Simulation summary

Within r2SCAN meta-GGA, Gd<sub>5</sub>O<sub>12</sub>Tc<sub>2</sub> (C2/m, monoclinic) is found to have an electron DOS mass m<sub>de</sub> of 12 m₀, an effective density of states for electrons at T = 300 K of 1.1e+21 cm⁻³, an energy difference from the first conduction band to the next with the same spin of 0.94 eV, a hole effective mass of 6.2 m₀, a density of states effective mass of holes of 5.9 m₀ and an effective DOS N<sub>v</sub> (T = 300 K) of 3.6e+20 cm⁻³.
Within r²SCAN+rVV10, Br<sub>2</sub>Ca<sub>2</sub>O<sub>5</sub>Ti<sub>2</sub> (I4/mmm, tetragonal) is found to have an electron DOS mass m<sub>de</sub> of 1.9 m₀, an effective density of states for electrons at T = 300 K of 6.8e+19 cm⁻³, an energy separation between the two lowest conduction bands of 0.02 eV, a hole effective mass of 1.6 m₀, a density of states effective mass of holes of 3.6 m₀ and an effective DOS N<sub>v</sub> (T = 300 K) of 1.7e+20 cm⁻³.
Within r2SCAN meta-GGA, InO<sub>6</sub>RuSr<sub>2</sub> (P2<sub>1</sub>/c, monoclinic) is found to have an electron DOS mass m<sub>de</sub> of 4.7 m₀, an effective density of states for electrons at T = 300 K of 2.5e+20 cm⁻³, an energy difference from the first conduction band to the next with the same spin of 0.01 eV, a hole effective mass of 2.9 m₀, a density of states effective mass of holes of 3.0 m₀ and an effective DOS N<sub>v</sub> (T = 300 K) of 1.3e+20 cm⁻³.
Ag<sub>2</sub>Te<sub>3</sub>Zr (C2/m, monoclinic) was studied in r²SCAN+rVV10, where its electron DOS mass m<sub>de</sub> equals 2.7 m₀, its effective density of states for electrons at T = 300 K equals 1.1e+20 cm⁻³, its energy separation between the two lowest conduction bands equals 0.27 eV, its hole effective mass equals 0.38 m₀, its density of states effective mass of holes equals 0.64 m₀ and its effective DOS N<sub>v</sub> (T = 300 K) equals 1.3e+19 cm⁻³.
CdCs<sub>2</sub>Se<sub>4</sub>Sn (I-42m, tetragonal) was studied in r²SCAN+rVV10, where its electron DOS mass m<sub>de</sub> equals 0.44 m₀, its effective density of states for electrons at T = 300 K equals 7.4e+18 cm⁻³, its energy separation between the two lowest conduction bands equals 1.44 eV, its hole effective mass equals 1.1 m₀, its density of states effective mass of holes equals 1.9 m₀ and its effective DOS N<sub>v</sub> (T = 300 K) equals 6.5e+19 cm⁻³.
Within r2SCAN meta-GGA, Li<sub>3</sub>LuS<sub>3</sub> (R-3, rhombohedral) is found to have an electron DOS mass m<sub>de</sub> of 4.8 m₀, an effective density of states for electrons at T = 300 K of 2.6e+20 cm⁻³, an energy separation between the two lowest conduction bands of 0.13 eV, a hole effective mass of 0.79 m₀, a density of states effective mass of holes of 1.1 m₀ and an effective DOS N<sub>v</sub> (T = 300 K) of 2.8e+19 cm⁻³.
Within r²SCAN+rVV10, Ba2SnS4 (P21/m) is found to have an electron DOS mass m<sub>de</sub> of 0.58 m₀, an effective density of states for electrons at T = 300 K of 1.1e+19 cm⁻³, an energy separation between the two lowest conduction bands of 0.43 eV, a hole effective mass of 0.73 m₀, a density of states effective mass of holes of 1.8 m₀ and an effective DOS N<sub>v</sub> (T = 300 K) of 5.8e+19 cm⁻³.
Cu<sub>2</sub>HfSeTe<sub>2</sub> (C2/m, monoclinic) was studied in r2SCAN meta-GGA, where its electron DOS mass m<sub>de</sub> equals 1.2 m₀, its effective density of states for electrons at T = 300 K equals 3.4e+19 cm⁻³, its energy separation between the two lowest conduction bands equals 0.48 eV, its hole effective mass equals 0.55 m₀, its density of states effective mass of holes equals 0.83 m₀ and its effective DOS N<sub>v</sub> (T = 300 K) equals 1.9e+19 cm⁻³.
FrLiMnS2 (I-4m2) was studied in r²SCAN+rVV10, where its electron DOS mass m<sub>de</sub> equals 2.7 m₀, its effective density of states for electrons at T = 300 K equals 1.1e+20 cm⁻³, its energy difference from the first conduction band to the next with the same spin equals 0.01 eV, its hole effective mass equals 1.5 m₀, its density of states effective mass of holes equals 1.3 m₀ and its effective DOS N<sub>v</sub> (T = 300 K) equals 3.9e+19 cm⁻³.
Within r²SCAN+U, AgCoO<sub>3</sub> (P-1, triclinic) is found to have an electron DOS mass m<sub>de</sub> of 4.6 m₀, an effective density of states for electrons at T = 300 K of 2.4e+20 cm⁻³, an energy separation between the two lowest conduction bands of 0.52 eV, a hole effective mass of 2.3 m₀, a density of states effective mass of holes of 3.5 m₀ and an effective DOS N<sub>v</sub> (T = 300 K) of 1.7e+20 cm⁻³.
Br<sub>8</sub>Mn<sub>3</sub>Pb (R-3m, rhombohedral) was studied in r²SCAN+U+rVV10, where its electron DOS mass m<sub>de</sub> equals 6.5 m₀, its effective density of states for electrons at T = 300 K equals 4.1e+20 cm⁻³, its energy difference from the first conduction band to the next with the same spin equals 0.00 eV, its hole effective mass equals 2.2 m₀, its density of states effective mass of holes equals 6.0 m₀ and its effective DOS N<sub>v</sub> (T = 300 K) equals 3.6e+20 cm⁻³.
Within r²SCAN+rVV10, Br<sub>8</sub>CsNaTl<sub>2</sub> (I-4, tetragonal) is found to have an electron DOS mass m<sub>de</sub> of 0.51 m₀, an effective density of states for electrons at T = 300 K of 9e+18 cm⁻³, an energy separation between the two lowest conduction bands of 0.79 eV, a hole effective mass of 4.3 m₀, a density of states effective mass of holes of 6.9 m₀ and an effective DOS N<sub>v</sub> (T = 300 K) of 4.6e+20 cm⁻³.
Cl<sub>4</sub>PbSn (P2<sub>1</sub>/c, monoclinic) was studied in r²SCAN+rVV10, where its electron DOS mass m<sub>de</sub> equals 2.4 m₀, its effective density of states for electrons at T = 300 K equals 9.1e+19 cm⁻³, its energy separation between the two lowest conduction bands equals 0.00 eV, its hole effective mass equals 0.67 m₀, its density of states effective mass of holes equals 0.66 m₀ and its effective DOS N<sub>v</sub> (T = 300 K) equals 1.3e+19 cm⁻³.
Within r2SCAN meta-GGA, AgCuAl2Se4 (I-42m) is found to have an electron DOS mass m<sub>de</sub> of 0.16 m₀, an effective density of states for electrons at T = 300 K of 1.7e+18 cm⁻³, an energy separation between the two lowest conduction bands of 1.13 eV, a hole effective mass of 1.0 m₀, a density of states effective mass of holes of 2.0 m₀ and an effective DOS N<sub>v</sub> (T = 300 K) of 6.9e+19 cm⁻³.
tetragonal ILiO<sub>3</sub> was studied in r2SCAN meta-GGA, where its electron DOS mass m<sub>de</sub> equals 2.7 m₀, its effective density of states for electrons at T = 300 K equals 1.1e+20 cm⁻³, its energy separation between the two lowest conduction bands equals 0.00 eV, its hole effective mass equals 4.3 m₀, its density of states effective mass of holes equals 4.0 m₀ and its effective DOS N<sub>v</sub> (T = 300 K) equals 2e+20 cm⁻³.
Rb2SBr6 (Fm-3m) was studied in r²SCAN+rVV10, where its electron DOS mass m<sub>de</sub> equals 0.87 m₀, its effective density of states for electrons at T = 300 K equals 2e+19 cm⁻³, its energy separation between the two lowest conduction bands equals 1.28 eV, its hole effective mass equals 1.4 m₀, its density of states effective mass of holes equals 5.6 m₀ and its effective DOS N<sub>v</sub> (T = 300 K) equals 3.3e+20 cm⁻³.
In<sub>3</sub>O<sub>8</sub>PbRb<sub>3</sub> (R-3m, rhombohedral) was studied in r2SCAN meta-GGA, where its electron DOS mass m<sub>de</sub> equals 0.39 m₀, its effective density of states for electrons at T = 300 K equals 6.1e+18 cm⁻³, its energy separation between the two lowest conduction bands equals 2.54 eV, its hole effective mass equals 4.4 m₀, its density of states effective mass of holes equals 7.7 m₀ and its effective DOS N<sub>v</sub> (T = 300 K) equals 5.4e+20 cm⁻³.
C7H10OS4Si (P-1) was studied in r²SCAN+rVV10, where its electron DOS mass m<sub>de</sub> equals 4.4 m₀, its effective density of states for electrons at T = 300 K equals 2.3e+20 cm⁻³, its energy separation between the two lowest conduction bands equals 0.05 eV, its hole effective mass equals 4.4 m₀, its density of states effective mass of holes equals 5.5 m₀ and its effective DOS N<sub>v</sub> (T = 300 K) equals 3.2e+20 cm⁻³.
Mg2GaCrN4 (Pmn21) was studied in r2SCAN meta-GGA, where its electron DOS mass m<sub>de</sub> equals 4.4 m₀, its effective density of states for electrons at T = 300 K equals 2.3e+20 cm⁻³, its energy difference from the first conduction band to the next with the same spin equals 0.00 eV, its E<sub>CBM</sub>(opposite spin) − E<sub>CBM</sub> equals 0.91 eV, its hole effective mass equals 4.2 m₀ and its density of states effective mass of holes equals 5.6 m₀.
Within r2SCAN meta-GGA, YAgOSe (P4/nmm) is found to have an electron DOS mass m<sub>de</sub> of 0.27 m₀, an effective density of states for electrons at T = 300 K of 3.5e+18 cm⁻³, an energy separation between the two lowest conduction bands of 1.59 eV, a hole effective mass of 0.70 m₀, a density of states effective mass of holes of 2.8 m₀ and an effective DOS N<sub>v</sub> (T = 300 K) of 1.2e+20 cm⁻³.
Within r2SCAN meta-GGA, BaGaLiO<sub>3</sub> (Cmcm, orthorhombic) is found to have an electron DOS mass m<sub>de</sub> of 0.64 m₀, an effective density of states for electrons at T = 300 K of 1.3e+19 cm⁻³, an energy separation between the two lowest conduction bands of 0.69 eV, a hole effective mass of 1.2 m₀, a density of states effective mass of holes of 6.1 m₀ and an effective DOS N<sub>v</sub> (T = 300 K) of 3.8e+20 cm⁻³.
AgBr<sub>8</sub>CsIn<sub>2</sub> (P-3, trigonal) was studied in r²SCAN+rVV10, where its electron DOS mass m<sub>de</sub> equals 0.37 m₀, its effective density of states for electrons at T = 300 K equals 5.6e+18 cm⁻³, its energy separation between the two lowest conduction bands equals 0.74 eV, its hole effective mass equals 5.8 m₀, its density of states effective mass of holes equals 11 m₀ and its effective DOS N<sub>v</sub> (T = 300 K) equals 9.4e+20 cm⁻³.
Within r2SCAN meta-GGA, AmO<sub>8</sub>Rb<sub>3</sub>V<sub>2</sub> (P-3m1, trigonal) is found to have an electron DOS mass m<sub>de</sub> of 8.4 m₀, an effective density of states for electrons at T = 300 K of 6.1e+20 cm⁻³, an energy difference from the first conduction band to the next with the same spin of 1.02 eV, an E<sub>CBM</sub>(opposite spin) − E<sub>CBM</sub> of 1.22 eV, a hole effective mass of 6.7 m₀ and a density of states effective mass of holes of 13 m₀.
Rb<sub>2</sub>S<sub>4</sub>Si (C2/m, monoclinic) was studied in r²SCAN+rVV10, where its electron DOS mass m<sub>de</sub> equals 1.9 m₀, its effective density of states for electrons at T = 300 K equals 6.4e+19 cm⁻³, its energy separation between the two lowest conduction bands equals 0.33 eV, its hole effective mass equals 1.5 m₀, its density of states effective mass of holes equals 4.4 m₀ and its effective DOS N<sub>v</sub> (T = 300 K) equals 2.3e+20 cm⁻³.